Computed values

| formula | symmetry | method | unit cell volume (hexagonal axes, 48 atoms) [Å³] | volume per atom [Å³] |
|---|---|---|---|---|
| rhombohedral Rb4Ce3PuTe8 | R-3m, rhombohedral | r2SCAN+rVV10 | 1894 | 39.45 |